[r²SCAN+rVV10] Be3SiAs2Po2 in P-4m2: total magnetic moment = 0.00 μB/formula unit
[r²SCAN+rVV10] rhombohedral potassium niobate in R3m, No. 160: total magnetic moment = 0.00 μB/formula unit
[GGA-PBE] Ni3Cu in R-3m, No. 166: total magnetic moment = 1.64 μB/formula unit
[r²SCAN+rVV10] Ag2Ga2TeSe3 in C2: total magnetic moment = 0.00 μB/formula unit
[r²SCAN] KLiPu2O4 in Cmcm, No. 63: total magnetic moment = 0.00 μB/formula unit
[r²SCAN] RbC9 in P6/mmm: total magnetic moment = 0.00 μB/formula unit
[r²SCAN] Fe3Co4Ge2 in P-3m1, No. 164: total magnetic moment = 14.50 μB/formula unit
[r²SCAN] CaScSb in P4/nmm, No. 129 (remark: the magnetic order is undecided): total magnetic moment = 0.00 μB/formula unit
[GGA-PBEsol] Pd5PtTe4 in C2, No. 5: total magnetic moment = 0.00 μB/formula unit
[r²SCAN] CsHgAlSe3 in C2/c: total magnetic moment = 0.00 μB/formula unit
[optB86b-vdW+SOC] CaFeSb2 in P4/nmm, No. 129: total magnetic moment = 0.00 μB/formula unit
[r²SCAN] KLiV2O6 in Fdd2, No. 43: total magnetic moment = 0.00 μB/formula unit